Computed values

According to DFT-PBEsol, Y2Zr3Zn2 (space group R3m, No. 160) has a conventional cell volume (hexagonal axes, 21 atoms) of 462.3 Å³.
At the DFT-r2SCAN level, perovskite-type Mn4C (remark: doubtful) shows a conventional cell volume of 61.18 Å³ and a number of atoms in the cell of 5.
According to r2SCAN+U, NiV2O6 (space group Pmma, No. 51) has a conventional cell volume of 234.5 Å³ and a number of formula units Z of 2.
According to r2SCAN+D3(BJ), TaPtSe4 (space group P2/m, No. 10) has a conventional cell volume (Z = 1) of 136.0 Å³ and a volume per atom of 22.67 Å³.
According to DFT-PBEsol, Co6PtNi (space group P-6m2) (remark: doubtful: the cell isn't fully relaxed) has a conventional cell volume (8 atoms) of 88.72 Å³.
According to DFT-r2SCAN, low-cristobalite AlPO4 (space group C2221) has a conventional cell volume of 352.8 Å³ and a number of formula units Z of 4.
At the r2SCAN+rVV10 level, CuPd2Cl6 (space group P-1, No. 2) shows a conventional cell volume (9 atoms) of 206.3 Å³.
At the DFT-r2SCAN level, NaB6 (space group P6/mmm, No. 191) shows a conventional cell volume of 244.0 Å³ and a number of atoms in the cell of 21.
According to DFT-r2SCAN, Mg2Ni2Si3 (space group C2/m, No. 12) has a conventional cell volume (Z = 2) of 194.3 Å³.
According to DFT-r2SCAN, La3Ga2Al3O12 (space group I41/acd) has a conventional cell volume of 1949 Å³, a number of atoms in the cell of 160 and a volume per atom of 12.18 Å³.
According to MEAM (force field), MnFe2Ni9 (space group Cmmm) has a conventional cell volume (Z = 2) of 270.2 Å³.
At the PET-MAD-S 1.6 (machine-learned potential) level, gray antimony (Sb) shows a conventional cell volume (hexagonal axes, 6 atoms) of 190.0 Å³.
According to DFT-r2SCAN, Zr2Zn2Al (space group Cmmm, No. 65) has a conventional cell volume (Z = 2) of 178.1 Å³.
According to DFT-PBE, MoSi2C3 (space group P3m1, No. 156) has a conventional cell volume (Z = 1) of 67.99 Å³.
According to GFN1-xTB (tight binding), In4P3N (space group P-43m, No. 215) has a conventional cell volume (8 atoms) of 193.8 Å³.
According to mBEEF, HfCoGe2 (space group P4/nmm, No. 129) has a conventional cell volume of 121.1 Å³ and a number of formula units Z of 2.